First-principles data

formula; symmetry; system; theory; remark; surface energy [J/m²]
tetragonal Mn₂Cr₂Mo(1 0 3) slab; I4/mmm, #139; -; r2SCAN+rVV10; -; 2.6
orthorhombic Be₂CuBS₄(1 1 0) slab; Pmn2₁, #31; -; r2SCAN+rVV10; -; 0.7
ferric vanadate-II(1 1 2) slab; -; -; DFT (r2SCAN); -; 0.6
rhombohedral Sb₄Se₃(101̄4) slab; R3̄m, #166; -; r2SCAN+rVV10; perhaps lowered by a distortion; 0.5
hexagonal ZnKP(112̄0) slab; P6₃/mmc, #194; film thickness 4.0 Å; HISS; doubtful: it includes the strain energy of another functional's geometry; 0.5
monoclinic LuLa₄ON₄(3 1 1̄) slab; C2/m, #12; -; r2SCAN+rVV10; -; 1.1
monoclinic CrMnY₂O₆(2 1 1̄) slab; P2₁/c, #14; -; DFT (r2SCAN); -; 1.4
LiZnPO4; I-4; (100) surface, 9.5 Å film; optB88-vdW; doubtful: it includes the strain energy of another functional's geometry; 0.9
LiAl3; I4/mmm; (112) surface; DFT (r2SCAN); -; 0.7
orthorhombic AlRe₆Ti₃(1 1 5) slab; Amm2, #38; -; DFT (PBEsol); -; 3.1
tetragonal Re₂Sr₂O₉(0 0 1) slab; P4/nmm, #129; -; DFT (PBEsol); -; 0.4
orthorhombic AuPtMn(0 1 5) slab; Imm2, #44; -; DFT (r2SCAN); -; 1.4
orthorhombic HfAsSe(0 1 0) slab; Immm, #71; -; r2SCAN+rVV10; -; 0.9
CsRh2As2; I4/mmm; (100) surface, 8.0 Å film; PET-OMat-S (machine-learned potential); -; 0.7
pyrochlore gadolinium stannate(3 3 1) slab; -; -; DFT (r2SCAN); may be polar; 1.6
monoclinic Ni₂Pt₂CoMn(0 0 1) slab; P2/m, #10; film thickness 12.7 Å; DFT (LDA); doubtful: it includes the strain energy of another functional's geometry; 1.8